First-principles data

Crystal, Theory, Magnetic moment per formula unit [μB]
selenospinel CuRh2Se4, r2SCAN, 0.00